Computed values

Pb2SeTe in P4/nmm, No. 129 (+0.8% biaxial strain parallel to (001)) was studied in HSE06 (remark: without LO-TO splitting), where its highest zone-center phonon frequency equals 124 cm⁻¹.